First-principles data

When chalcopyrite copper gallium telluride (-3% uniaxial strain along [110]) is calculated with HSE06, the softest optical mode frequency at q = 0 (negative if unstable) is 57.03 1/cm.
When TiCuAl3 (space group I4mm) is calculated with PBEsol, the softest optical mode frequency at q = 0 (negative if unstable) is 120.0 1/cm.
When ordered Cd$_{0.5}$Zn$_{0.5}$Se$_{0.25}$S$_{0.75}$ (space group C2) is calculated with LDA, the softest optical mode frequency at q = 0 (negative if unstable) is 59.75 1/cm.
We ran HSE06 on the rubidium thallium potassium hydride Rb$_{2}$TlKH$_{4}$ (space group Cmmm) (on the lattice of CsRb2KH4) and found that its softest optical mode frequency at q = 0 (negative if unstable) is -240.2 1/cm.
When the cesium gold lead telluride CsAuPbTe$_{2}$ (space group Cmme) (on the lattice of CsAuCdTe2) is calculated with PBEsol, the softest optical mode frequency at q = 0 (negative if unstable) is -39.10 1/cm.
When ordered BaZr$_{0.5}$Ti$_{0.5}$N$_{2}$ (space group P4mm) (+1.2% biaxial strain in the (001) plane) is calculated with r²SCAN, the softest optical mode frequency at q = 0 (negative if unstable) is 78.79 1/cm.
We ran PBEsol on the lithium vanadium fluoride LiVF$_{6}$ (space group C2/m) (+2.4% uniaxial strain along [001], other dimensions held) and found that its softest optical mode frequency at q = 0 (negative if unstable) is 12.42 1/cm, its mean high-frequency relative permittivity is 2.374 and its direction-averaged n(0) is 1.541.
When hexagonal boron nitride (+0.75% uniaxial strain along [1-100]) is calculated with r2SCAN+rVV10, the softest optical mode frequency at q = 0 (negative if unstable) is 52.67 1/cm.
When intermetallic W$_{2}$IrPt (space group P4/mmm) is calculated with SOGGA, the softest optical mode frequency at q = 0 (negative if unstable) is 102.1 1/cm.
We ran PBEsol on ordered Mg$_{0.4}$Hg$_{0.4}$Zn$_{0.2}$S (space group R3m) (-2.25% biaxial strain in the (11-20) plane, other dimensions held) and found that its softest optical mode frequency at q = 0 (negative if unstable) is 15.31 1/cm.
When intermetallic BaCdGa (space group P6$_{3}$/mmc) (on the lattice of BaCdSn) is calculated with PBEsol, the softest optical mode frequency at q = 0 (negative if unstable) is 44.70 1/cm.
When CaSnO3 (space group R-3) is calculated with MACE-MPA-0 (machine-learned potential), the softest optical mode frequency at q = 0 (negative if unstable) is 142.6 1/cm.
We ran PET-OMat-S (machine-learned potential) on Bi$_{2}$O$_{3}$ (bismuth trioxide) (space group R$\bar{3}$c) and found that its softest optical mode frequency at q = 0 (negative if unstable) is 73.55 1/cm.
We ran PBEsol on Cd$_{4}$BeMgSe$_{2}$Te$_{4}$ (space group C2) (+2% uniaxial strain along [010]) and found that its softest optical mode frequency at q = 0 (negative if unstable) is 34.51 1/cm.
When the potassium silver cadmium sulfide KAgCdS$_{2}$ (space group P2/c) is calculated with r²SCAN, the softest optical mode frequency at q = 0 (negative if unstable) is 33.36 1/cm, the mean high-frequency relative permittivity is 4.453 and the direction-averaged n(0) is 2.110.
We ran r2SCAN+rVV10 on AlB$_{2}$N$_{3}$ (space group Cm) and found that its softest optical mode frequency at q = 0 (negative if unstable) is 158.8 1/cm, its direction-averaged lattice contribution to the thermal conductivity at 300 K is 186.3 W/(m K) and its lattice thermal conductivity (κ$_{xx}$ + κ$_{yy}$ + κ$_{zz}$)/3 at 300 K with one isotope per element is 195.0 W/(m K).
When the cobalt platinum fluoride CoPtF$_{6}$ (space group R$\bar{3}$) (+0.8% biaxial strain in the (10-10) plane) is calculated with HSE06, the softest optical mode frequency at q = 0 (negative if unstable) is 121.0 1/cm.
When CuAg (space group P-6m2) (on the lattice of PdAg) is calculated with SevenNet-0 (machine-learned potential), the softest optical mode frequency at q = 0 (negative if unstable) is 67.69 1/cm.
We ran EAM (force field) on D022 TaNi3 (space group I4/mmm) (-3.6% biaxial strain in the (001) plane) and found that its softest optical mode frequency at q = 0 (negative if unstable) is 118.6 1/cm.
We ran r2SCAN+D3(BJ) on GaSeI (space group C2/m) (on the lattice of AlSeI) and found that its softest optical mode frequency at q = 0 (negative if unstable) is 30.50 1/cm.
When HfSiO$_{4}$ (hafnium orthosilicate) (space group P4/nbm) is calculated with r²SCAN, the softest optical mode frequency at q = 0 (negative if unstable) is 125.0 1/cm.
When the beryllium mercury magnesium telluride BeHg$_{2}$MgTe$_{4}$ (space group I$\bar{4}$) is calculated with r²SCAN, the softest optical mode frequency at q = 0 (negative if unstable) is 28.31 1/cm.
When Cs$_{2}$GeCl$_{5}$Br (space group I4mm) (+0.8% uniaxial strain along [110]) is calculated with PET-OMat-S (machine-learned potential), the softest optical mode frequency at q = 0 (negative if unstable) is 36.33 1/cm.
When CaSnSe2 (space group R-3m) is calculated with PET-OMat-S (machine-learned potential), the softest optical mode frequency at q = 0 (negative if unstable) is 56.17 1/cm.
We ran HSE06 on intermetallic Y$_{2}$RuNi (space group P4/mmm) and found that its softest optical mode frequency at q = 0 (negative if unstable) is 87.41 1/cm.
When intermetallic KAg$_{2}$ (space group Imma) is calculated with r²SCAN, the softest optical mode frequency at q = 0 (negative if unstable) is 46.54 1/cm.
When K$_{2}$RbFrOCl$_{2}$ (space group I4mm) is calculated with r2SCAN+D3(BJ)-ATM, the softest optical mode frequency at q = 0 (negative if unstable) is 33.47 1/cm, the mean high-frequency relative permittivity is 2.616 and the direction-averaged n(0) is 1.617.
We ran rVV10 on HfZrSnS6 (space group R3) (on the lattice of HfTiSnS6) and found that its softest optical mode frequency at q = 0 (negative if unstable) is 42.45 1/cm.
When intermetallic Al$_{6}$VCrMn$_{8}$ (space group I4/mmm) is calculated with PET-OMat-S (machine-learned potential), the softest optical mode frequency at q = 0 (negative if unstable) is 112.2 1/cm.
We ran r2SCAN+D3(BJ) on HgSbP (space group Cm) (+1.6% uniaxial strain along [010]) and found that its softest optical mode frequency at q = 0 (negative if unstable) is 26.57 1/cm.
When ordered Zn$_{0.5}$Cd$_{0.5}$Se$_{0.25}$Te$_{0.75}$ (space group C2) is calculated with r²SCAN, the softest optical mode frequency at q = 0 (negative if unstable) is 44.60 1/cm.
We ran PBEsol on Zr3Ti3Sn2P (space group P-62m) and found that its softest optical mode frequency at q = 0 (negative if unstable) is 111.4 1/cm.